In<sub>2</sub>TeSe in P-3m1; DFT-HSE06; calculated energy gap: 0.92 eV
face-centered cubic Au (111) on scheelite-type CaWO<sub>4</sub> (112); r2SCAN+rVV10; minimum distance across the interface d<sub>min</sub>: 2.32 angstrom; interface dipole Δ: 0.254 eV